Crystal, Symmetry, System, Theory, Remark, Result
crystalline HfTaN2 on amorphous ZrO2 with 4.5 O/nm² between them, -, -, r²SCAN with HSE06 band edges, a learned potential made the glass; doubtful, hole injection barrier 3.774 eV
WSe2 monolayer/TiN (100) interface, -, -, r²SCAN+rVV10, -, work of separation without relaxation 0.749 J/m^2; monolayer–substrate separation 2.941 Å; contact work function 2.808 eV; vacuum level change (sheet-covered minus bare surface) 0.891 eV
Y2Cu2O2TeSe, "P4mm, tetragonal", -, r2SCAN, -, Kurtz–Perry effective second-harmonic generation coefficient dKP 1.67 pm/V; largest second-harmonic generation d coefficient for all-parallel polarisations 3.78 pm/V; Miller coefficient 0.006 pm/V
SbTeSe4, P2/m, -, r²SCAN+rVV10, -, EFG Vzz (Sb) 2.02 ×10²¹ V/m²; Sb-site field-gradient asymmetry parameter 0.63; magnitude of the Sb quadrupole coupling constant 26.5 MHz; highest Sb NQR frequency 7.45 MHz; EFG Vzz (Te) 3.59 ×10²¹ V/m²; Te-site field-gradient asymmetry parameter 0.15
CuSn2Sb3, "Cm, monoclinic", -, PBEsol, -, DOS near EF (about ±0.4 eV) 0.234 states/eV per atom
Cs2MnPdBr6, "Fm-3m, cubic", -, r²SCAN+U+rVV10, -, average volume per atom 30.0 Å^3/atom
Sr2CaBiO6, C2/m, -, r2SCAN, -, ΔHf -2.22 eV per atom
Fr2CoF6, Fm-3m, -, HSE06, -, maximum magnitude of the atomic-sphere moment μ(Co) 0.93 Bohr magnetons
Ti2MoMn3, "P4/mmm, tetragonal", "(110) surface, 6.2 Å film", r2SCAN, doubtful, magnetization M 0.78 μ_B/atom
amorphous Ta71Al17Y12 oxide, -, -, r²SCAN+rVV10, a learned potential made the glass, harmonic vibrational heat capacity per unit mass at 100 K 0.139 kJ/(kg K); harmonic vibrational heat capacity per unit mass at 150 K 0.205 kJ/(kg K); harmonic vibrational heat capacity per unit mass at 200 K 0.257 kJ/(kg K); harmonic vibrational heat capacity per unit mass at 250 K 0.296 kJ/(kg K); harmonic vibrational heat capacity per unit mass at 300 K 0.327 kJ/(kg K); harmonic vibrational heat capacity per unit mass at 400 K 0.367 kJ/(kg K)
CuAlGeSe4, "I-4, tetragonal", -, r2SCAN, -, frequency of the most intense Raman mode 182 cm^-1; percent of the area under the Raman spectrum due to the strongest band 44; scattering efficiency of the most intense Raman band 16000 ×10⁻⁹ per cm per sr; Raman scattering efficiency integrated over the whole spectrum 37000 ×10⁻⁹ per cm per sr; mean optical dielectric constant 8.27
TiCoPtAl, Pmma, -0.75% uniaxial strain along [010], r2SCAN, -, distance from platinum to the furthest atom in its first coordination sphere 2.892 Å; ⟨ε⊥⟩ 0.297 %